| compound | symmetry | theory | unit cell volume [Å³] | number of atoms in the cell | volume per atom [Å³] |
|---|---|---|---|---|---|
| CSi<sub>4</sub> | Imm2, no. 44 | PET-OMat-S (machine-learned potential) | 314.6 | 20 | 15.73 |